Simulation summary

PBEsol+DMFT at 600 K with a fixed double counting run on ThFe2B2 (space group Cmmm) finished: spectral weight on magnetic ions normalised to the total at the poorer edge of the DMFT energy gap, assigned 0 if there is no gap or a broad band sets it = 0.00 %
PBEsol+DMFT at 600 K with a fixed double counting run on Lu4CoGe8 (space group Pmm2) finished: spectral weight on magnetic ions normalised to the total at the poorer edge of the DMFT energy gap, assigned 0 if there is no gap or a broad band sets it = 0.00 %
PBEsol+DMFT at 600 K with J = 0.1 eV run on Ba2NbMoO6 (space group I41/amd), j: 0.1, double counting: following, bands: pbesol, kelvin: 600 finished: spectral weight on magnetic ions normalised to the total at the poorer edge of the DMFT energy gap, assigned 0 if there is no gap or a broad band sets it = 0.00 %
r2SCAN+DMFT at 600 K with a fixed double counting run on Mn2Al9 (space group Cmcm) finished: spectral weight on magnetic ions normalised to the total at the poorer edge of the DMFT energy gap, assigned 0 if there is no gap or a broad band sets it = 0.00 %
PBEsol+DMFT at 600 K run on K2MnO4 (space group Pnma), double counting: following, bands: pbesol, kelvin: 600 finished: spectral weight on magnetic ions normalised to the total at the poorer edge of the DMFT energy gap, assigned 0 if there is no gap or a broad band sets it = 0.00 %
r2SCAN+DMFT at 600 K run on VP2O6 (space group C2/c), double counting: following, bands: r2scan, kelvin: 600 finished: spectral weight on magnetic ions normalised to the total at the poorer edge of the DMFT energy gap, assigned 0 if there is no gap or a broad band sets it = 0.00 %
r2SCAN+DMFT at 600 K with a fixed double counting run on FeRu2RhAl5 (space group Cmcm), double counting: fixed, bands: r2scan, kelvin: 600 finished: spectral weight on magnetic ions normalised to the total at the poorer edge of the DMFT energy gap, assigned 0 if there is no gap or a broad band sets it = 0.00 %
r2SCAN+DMFT at 600 K with U = 5.4 eV, J = 0.7 eV and a fixed double counting run on Mn5B3 (space group I4/mcm), u: 5.4, j: 0.7, double counting: fixed, bands: r2scan, kelvin: 600 finished: spectral weight on magnetic ions normalised to the total at the poorer edge of the DMFT energy gap, assigned 0 if there is no gap or a broad band sets it = 0.00 %
r2SCAN+DMFT at 600 K with a fixed double counting run on Sc3PtAl3Si2 (space group P-62m) finished: spectral weight on magnetic ions normalised to the total at the poorer edge of the DMFT energy gap, assigned 0 if there is no gap or a broad band sets it = 0.00 %
r2SCAN+DMFT at 600 K with U = 4.1 eV, J = 0.29 eV and a fixed double counting run on Ti3Ge (space group I-4), u: 4.1, j: 0.29, double counting: fixed, bands: r2scan, kelvin: 600 finished: spectral weight on magnetic ions normalised to the total at the poorer edge of the DMFT energy gap, assigned 0 if there is no gap or a broad band sets it = 0.00 %
r2SCAN+DMFT at 600 K with a fixed double counting run on Fe5Pt4 (space group I4/mmm) finished: spectral weight on magnetic ions normalised to the total at the poorer edge of the DMFT energy gap, assigned 0 if there is no gap or a broad band sets it = 0.00 %, mean long-time local moment on iron in dynamical mean-field theory = 2.24 Bohr magnetons
r2SCAN+DMFT at 600 K with a fixed double counting run on LiCo2Ga (space group I4/mmm), double counting: fixed, bands: r2scan, kelvin: 600 finished: spectral weight on magnetic ions normalised to the total at the poorer edge of the DMFT energy gap, assigned 0 if there is no gap or a broad band sets it = 0.00 %
PBEsol+DMFT at 600 K with a fixed double counting run on NbFeSi (space group Pnma) finished: spectral weight on magnetic ions normalised to the total at the poorer edge of the DMFT energy gap, assigned 0 if there is no gap or a broad band sets it = 0.00 %
PBEsol+DMFT at 600 K with a fixed double counting run on Lu2Co3Ru (space group P63/mmc) finished: spectral weight on magnetic ions normalised to the total at the poorer edge of the DMFT energy gap, assigned 0 if there is no gap or a broad band sets it = 0.00 %
r2SCAN+DMFT at 600 K with a fixed double counting run on KNb6Te8 (space group P-3) finished: spectral weight on magnetic ions normalised to the total at the poorer edge of the DMFT energy gap, assigned 0 if there is no gap or a broad band sets it = 0.00 %
r2SCAN+DMFT at 600 K with a fixed double counting run on HfCoRhSn (space group F-43m), double counting: fixed, bands: r2scan, kelvin: 600 finished: spectral weight on magnetic ions normalised to the total at the poorer edge of the DMFT energy gap, assigned 0 if there is no gap or a broad band sets it = 0.00 %
r2SCAN+DMFT at 600 K with a fixed double counting run on Mn3Fe (space group Pmmm), double counting: fixed, kelvin: 600 finished: spectral weight on magnetic ions normalised to the total at the poorer edge of the DMFT energy gap, assigned 0 if there is no gap or a broad band sets it = 0.00 %
r2SCAN+DMFT at 300 K with a fixed double counting run on Nb2Mn3Co (space group P63/mmc), double counting: fixed, bands: r2scan, kelvin: 300 finished: spectral weight on magnetic ions normalised to the total at the poorer edge of the DMFT energy gap, assigned 0 if there is no gap or a broad band sets it = 0.00 %
PBEsol+DMFT at 600 K with U = 6.5 eV and a fixed double counting run on La3Co4Ni11 (space group Cmmm), u: 6.5, double counting: fixed, bands: pbesol, kelvin: 600 finished: spectral weight on magnetic ions normalised to the total at the poorer edge of the DMFT energy gap, assigned 0 if there is no gap or a broad band sets it = 0.00 %
PBEsol+DMFT at 600 K with a fixed double counting run on Cr2Rh3 (space group Cmcm), double counting: fixed, bands: pbesol, kelvin: 600 finished: spectral weight on magnetic ions normalised to the total at the poorer edge of the DMFT energy gap, assigned 0 if there is no gap or a broad band sets it = 0.00 %, mean long-time local moment on chromium in dynamical mean-field theory = 1.18 Bohr magnetons